Calculated properties

GGA-PBEsol predicts that Au₃Ag₂ (space group P4/m, #83) has a net moment per formula unit of 0.00 μB. r2SCAN meta-GGA gives Ti₂CaO₄ (space group Cmcm, #63) a net moment per formula unit of 0.00 μB. r2SCAN meta-GGA predicts that Ti₅Ca₃O₁₂ (space group Ia3̄d, #230) (remark: the magnetic order is undecided) has a net moment per formula unit of 2.0 μB. r2SCAN meta-GGA gives Pd₁₄CrZr (space group P4/mmm, #123) a net moment per formula unit of 0.00 μB. r2SCAN+rVV10 gives Ra₂Sb (space group I4/mmm, #139) a net moment per formula unit of 0.00 μB. r2SCAN+rVV10 predicts that SnPbF₈ (space group C2/m, #12) has a net moment per formula unit of 0.00 μB. vdW-DF-cx predicts that C15 Co₂Ta has a net moment per formula unit of 0.60 μB. GGA-PBE predicts that Sn₃Sc₅ (space group P6₃/mcm, #193) has a net moment per formula unit of 0.00 μB. r2SCAN+U predicts that PbBiMnO4 (space group P21/c) has a net moment per formula unit of 0.00 μB. r2SCAN meta-GGA predicts that corundum-type diiridium trioxide has a net moment per formula unit of 0.00 μB. HSE06 hybrid DFT predicts that In₃Co₃Ir₃HfLu₂ (space group Imm2, #44) (remark: not the ground state) has a net moment per formula unit of 2.67 μB. r2SCAN+rVV10 gives Pt₂CaGe (space group P6₃/mmc, #194) a net moment per formula unit of 0.00 μB. r2SCAN meta-GGA gives BaBeSi2O6 (space group Cc) a net moment per formula unit of 0.00 μB. r2SCAN meta-GGA predicts that CrCo3Ni (space group Cm) (remark: doubtful; another spin order may be lower) has a net moment per formula unit of 3.01 μB. r2SCAN meta-GGA gives SrLa5Ni2N6 (space group P4/nmm) (remark: the magnetic order is undecided) a net moment per formula unit of 1.27 μB. r2SCAN+U gives V₂La₅O₁₂ (space group C2, #5) (remark: the magnetic order is undecided) a net moment per formula unit of 1.00 μB. r2SCAN meta-GGA predicts that MoAu₂PtO₆ (space group Cmmm, #65) has a net moment per formula unit of 0.00 μB. r2SCAN meta-GGA gives Ca3Si4 (space group Immm) a net moment per formula unit of 0.00 μB. r2SCAN meta-GGA gives MnTh₂YC₃ (space group P4/mmm, #123) (remark: the magnetic order is undecided) a net moment per formula unit of 0.00 μB. r2SCAN meta-GGA gives NaCu3Te2 (space group R-3m) a net moment per formula unit of 0.00 μB. r2SCAN meta-GGA gives WKCsO₄ (space group Cmcm, #63) a net moment per formula unit of 0.00 μB. r2SCAN meta-GGA predicts that AlIn₂Li₂Ge₂As (space group Imm2, #44) has a net moment per formula unit of 0.00 μB. GGA-PBEsol predicts that PtNiFe₂ (space group Pmmm, #47) has a net moment per formula unit of 6.39 μB. BEEF-vdW gives Ga₂Mn₂Y₂C (space group C2/m, #12) (remark: doubtful: the result may owe much to the strain of another method's geometry; other calculations of this phase find no net moment) a net moment per formula unit of 3.83 μB.